DFT results

TaRu2(1 0 5) surface in I4/mmm, no. 139 / DFT (r2SCAN) (remark: perhaps lowered by a distortion) / surface energy 2.40 J/m2
NaSr7Ir4Nb4O24(11-20) surface in R3, no. 146 / DFT (r2SCAN) / surface energy 1.52 J/m2
Al4P3As(11-20) surface in P3m1, no. 156, 5.8 Å thin film / hybrid DFT (HSE06) / surface energy 0.90 J/m2
Co3PdNi(0 0 1) surface in Cmcm, no. 63, 4.0 Å thin film / EAM (force field) / surface energy 1.75 J/m2
GeTe2(1 0 1) surface in I-42d, no. 122 / DFT (r2SCAN) / surface energy 0.24 J/m2
Mo2MnB2(2 2 1) surface in P4/mbm, no. 127 / DFT (r2SCAN) / surface energy 3.27 J/m2
LaRuIrP2(1 0 0) surface in P4/nmm, no. 129, 8.4 Å thin film / r²SCAN+SOC (remark: doubtful: it includes the strain energy of another functional's geometry) / surface energy 1.48 J/m2
Y4N2SeS2(0 0 1) surface in C2/m, no. 12 / DFT (r2SCAN) / surface energy 0.83 J/m2
ZrCoBC(1 0 0) surface in P4/nmm, no. 129, 6.7 Å thin film / SevenNet-0 (machine-learned potential) / surface energy 2.29 J/m2
SiB3 in Imma, (110) surface, ending in B over 2 B / DFT (r2SCAN) / surface energy 2.08 J/m2
HfTaSi(0 0 1) surface in I4/mmm, no. 139, 21.7 Å thin film / DFT (r2SCAN) / surface energy 2.08 J/m2
ZrBr2(10-11) surface in R-3, no. 148, 14.5 Å thin film / PET-MAD-S 1.6 (machine-learned potential) / surface energy 0.07 J/m2
columbite-type NiV2O6(1 1 0) surface, terminated by VO over O / r²SCAN+U / surface energy 0.91 J/m2
C11b TaNi2(1 1 2) surface, ISPIN = 1 / DFT-PBEsol / surface energy 2.75 J/m2
austenite (Fe), (1 0 0) facet / DFT (r2SCAN) / surface energy 2.35 J/m2; vs experiment: Fe (γ, Fm-3m): mean surface energy = 2.1 J/m² (polycrystal)
Cu2Nb8O21(0 1 0) surface in C2/m, no. 12 / DFT (r2SCAN) / surface energy 0.78 J/m2